VW2 [I4/mmm], +1.5% shear strain between [001] and [110]; HSE06 hybrid DFT (remark: without LO-TO splitting); highest optical phonon frequency at Γ 327 1/cm
NaSrGeNbO6 [F-43m]; DFT (PBEsol) (remark: without LO-TO splitting); highest optical phonon frequency at Γ 874 1/cm
cubic perovskite KYbF3 [#221]; SevenNet-l3i5 (machine-learned potential) (remark: without LO-TO splitting); highest optical phonon frequency at Γ 391 1/cm
Au2Cu2SnSb [I4mm]; MACE-MPA-0 (machine-learned potential) (remark: without LO-TO splitting); highest optical phonon frequency at Γ 152 1/cm
TaW2C [Cmmm]; r2SCAN meta-GGA (remark: without LO-TO splitting); highest optical phonon frequency at Γ 783 1/cm
KNdTe2 [#166]; r2SCAN+rVV10 (remark: without LO-TO splitting); highest optical phonon frequency at Γ 151 1/cm
Ti4MnCo [#65]; MACE-MPA-0 (machine-learned potential) (remark: without LO-TO splitting); highest optical phonon frequency at Γ 274 1/cm
Fe7Ni [#225]; SevenNet-l3i5 (machine-learned potential) (remark: not the ground state; without LO-TO splitting); highest optical phonon frequency at Γ 276 1/cm
Pb2SnNbO6 [#160]; DFT (PBEsol) (remark: without LO-TO splitting); highest optical phonon frequency at Γ 605 1/cm
NiAgCu3 [Imm2], -3% biaxial strain in the (001) plane; r2SCAN meta-GGA (remark: without LO-TO splitting); highest optical phonon frequency at Γ 271 1/cm
HfVCr2N2 [Amm2]; MACE-MPA-0 (machine-learned potential) (remark: without LO-TO splitting); highest optical phonon frequency at Γ 572 1/cm
Fe2O(SO4)2 [#12]; r2SCAN+U (remark: without LO-TO splitting); highest optical phonon frequency at Γ 1208 1/cm
InGaNAs [#160], (0001) biaxial strain, ε = -3%; MACE-MPA-0 (machine-learned potential) (remark: without LO-TO splitting); highest optical phonon frequency at Γ 455 1/cm
chalcopyrite CuGaSe2, 2 GPa; DFT (PBEsol) (remark: without LO-TO splitting); highest optical phonon frequency at Γ 254 1/cm [experiment: CuGaSe2 (chalcopyrite, I-42d) at ambient pressure: highest zone-centre phonon = 273 cm⁻¹ (single crystal, E mode, Raman)]
AuInGa2 [#123], in the unit cell of AuInSn2; HSE06 hybrid DFT (remark: without LO-TO splitting); highest optical phonon frequency at Γ 108 1/cm
ZnMn4O8 [R-3m]; r2SCAN+U (remark: without LO-TO splitting); highest optical phonon frequency at Γ 600 1/cm
Ta2Se [#129]; HSE06+D3(BJ) (remark: without LO-TO splitting); highest optical phonon frequency at Γ 234 1/cm
MgSnN2 [I-42d]; PET-OMat-S (machine-learned potential) (remark: without LO-TO splitting); highest optical phonon frequency at Γ 617 1/cm
Rb2CuAuC4 [#47], 1.5 GPa; MACE-MPA-0 (machine-learned potential) (remark: without LO-TO splitting); highest optical phonon frequency at Γ 2017 1/cm
Ba3Pt4Al4 [Cmcm]; r2SCAN meta-GGA (remark: without LO-TO splitting); highest optical phonon frequency at Γ 345 1/cm
TiNbGaAl [#47], (100) biaxial strain, ε = +2%; DFT (PBEsol) (remark: without LO-TO splitting); highest optical phonon frequency at Γ 321 1/cm
CaMg2Se3 [Immm]; SG4 (remark: without LO-TO splitting); highest optical phonon frequency at Γ 250 1/cm
Cs2RbMg3H9 [#166], ε = -3% along [11-20], all other strain components zero; r2SCAN meta-GGA (remark: without LO-TO splitting); highest optical phonon frequency at Γ 1304 1/cm
TiIr4Pt [#216]; r2SCAN meta-GGA (remark: without LO-TO splitting); highest optical phonon frequency at Γ 301 1/cm
1T-TiS2 [#164], shear strain of +1.12% between the [11-20] and [1-100] directions; r2SCAN+D3(BJ) (remark: without LO-TO splitting); highest optical phonon frequency at Γ 380 1/cm
In3AlAs2Sb2 [#35], +0.5% axial strain in the [010] direction; SevenNet-l3i5 (machine-learned potential) (remark: without LO-TO splitting); highest optical phonon frequency at Γ 309 1/cm
MnSn2O6 [#136]; r2SCAN+U (remark: without LO-TO splitting); highest optical phonon frequency at Γ 769 1/cm
TiCu2Ni2 [I4/mmm], on the lattice of TiCu2Al2; MACE-MPA-0 (machine-learned potential) (remark: without LO-TO splitting); highest optical phonon frequency at Γ 180 1/cm
Ca3Ta2O3S4 [#173]; SevenNet-0 (machine-learned potential) (remark: without LO-TO splitting); highest optical phonon frequency at Γ 778 1/cm
Ho2O2(CN2) [#164]; r2SCAN meta-GGA (remark: without LO-TO splitting); highest optical phonon frequency at Γ 2137 1/cm
Ca3Mn2Si3O12 [#88]; r2SCAN+U (remark: without LO-TO splitting); highest optical phonon frequency at Γ 995 1/cm
Ag2HgGeSe3Te [Cm], at 3 GPa; PET-OMAD-S+D3(BJ) (machine-learned potential) (remark: without LO-TO splitting); highest optical phonon frequency at Γ 302 1/cm